crystal, symmetry, method, transport spin polarization (negative if minority spins dominate) [%], minimum plasma energy ħω_p over all directions [eV], largest plasma energy ħω_p along any direction [eV], ρλ [10⁻¹⁶ Ω m²], ρλ along the best axis [10⁻¹⁶ Ω m²], worst-axis ρλ product [10⁻¹⁶ Ω m²]
Y4MgCo, F-43m, r²SCAN, 0.00, 0.84, 0.84, 70.9, 70.9, 70.9